According to DFT (PBEsol), trigonal lithium metaniobate has an ε(0) of 39. As measured, it has a static permittivity of 28 (single crystal, along polar axis).
According to r2SCAN, from the optical spectrum, tetragonal bismuth antimonide (BiSb) (space group I4mm) has a Drude plasma frequency of 9.20 eV.